- europium zinc silicide (EuZnSi) (#194), (0001) facet, outermost layer a half layer of Eu, subsurface ZnSi: DFT-r2SCAN work function φ 1.98 eV
- hafnium manganese arsenide (HfMnAs) (#62), (210) facet: DFT-r2SCAN work function φ 4.01 eV
- Zr6NO2 (Pnnm), (001) surface, 19.4 Å film: DFT (LDA) work function φ 2.53 eV
- barium scandium oxide (Ba3Sc2O7) (#139), (103) facet, outermost layer a half layer of Ba, subsurface O: DFT-r2SCAN work function φ 4.73 eV
- BaPdZn (P63/mmc), (0001) surface: DFT-r2SCAN work function φ 1.94 eV
- Sc-Ir-Cu-Al compound Sc4IrCu2Al (#166), (10-11) facet, outermost layer Sc, subsurface Cu, Sc and Ir: DFT-r2SCAN work function φ 3.20 eV
- Sc-Sn compound ScSn (#63), (010) facet: DFT-r2SCAN work function φ 3.32 eV
- Nb-Mn compound Nb8Mn (#139), (100) facet, 14.5 Å film: DFT-r2SCAN work function φ 3.73 eV